Crystal & Symmetry & System & Functional & Remark & Formation energy (EF = Eg/2) [eV] \\
\hline
Pb3ZrTi2O9 & Cm, no. 8 & O vacancy defect, 2a (0.12, 0, 0.66), allowed μi giving the lowest defect ΔHf & r2SCAN with HSE06 band edges & further charges may be stable & 1.02 \\
indium phosphide & - & O incorporated on the P sublattice, growth conditions most conducive to defect formation & r2SCAN+rVV10 with HSE06 band edges & - & 1.55 \\
Mg3TeSe2 & Cc, no. 9 & Mg vacancy defect, 4a (0.03, 0.41, 0.02), allowed μi giving the lowest defect ΔHf & r2SCAN+rVV10 with HSE06 band edges & - & 2.12 \\
CuCdGaS3 & Cm, no. 8 & Ga vacancy defect, growth conditions most conducive to defect formation & r2SCAN with HSE06 band edges & further charges may be stable & 1.40 \\
C6H4CsNO3 & P21/c & Cs vacancy, in equilibrium with the phases into which the crystal would decompose & r2SCAN+rVV10 with HSE06 band edges & further charges may be stable & 1.96 \\
BaYAgSe3 & Cmcm & La on Ba's site, in the growth that favours it most & r2SCAN+rVV10 with HSE06 band edges & - & 0.68 \\
ZnIn2TeSe3 & P1, no. 1 & In-on-Zn antisite defect, growth conditions most conducive to defect formation & r2SCAN+rVV10 with HSE06 band edges & - & -0.06 \\
wurtzite-stannite Cu2MgSiS4 & - & Cu vacancy defect, growth conditions most conducive to defect formation & r2SCAN with HSE06 band edges & - & 0.03 \\